optB86b-vdW run on Magnéli phase V5O9 in P-1 finished: total magnetic moment per formula unit = 7.0 μ_B
DFT (PBEsol) run on orthorhombic Pt2Co3Cu3 in C222 (remark: another spin order may be lower) finished: net moment per formula unit = 5.79 μB
r2SCAN+rVV10 run on orthorhombic Rb2GdCl5 in Pnma finished: net magnetic moment = 7.00 μB/formula unit
r2SCAN+rVV10 run on trigonal CoNbTe2 in P3m1 finished: net magnetic moment = 0.00 μB/formula unit
DFT (r2SCAN) run on Ba2Ag10S7 in P1 finished: M_tot = 0.00 μB per formula unit
DFT (r2SCAN) run on cubic Ag8Zn3Si2 in I-43m finished: magnetic moment = 0.00 μB/formula unit
OFR2 run on cubic Na2RuBr6 in Fm-3m (remark: another spin order may be lower) finished: magnetic moment = 2.00 μB/formula unit
r2SCAN+rVV10 run on trigonal In2ZrS5 in P-3m1 finished: total magnetic moment per formula unit = 0.00 μB
DFT (PBE) run on antiperovskite Ba3SnO in Pm-3m finished: net moment = 0.00 μB/formula unit
r2SCAN+rVV10 run on Fe4Pt5 in I4/mmm finished: magnetic moment = 14.91 μB/formula unit
DFT (r2SCAN) run on monoclinic MnAu3Cu in C2/c (remark: another spin order may be lower) finished: total magnetic moment per formula unit = 4.36 μ_B
r2SCAN+rVV10 run on orthorhombic K2PdC2 in Fddd finished: net magnetic moment = 0.00 μB/formula unit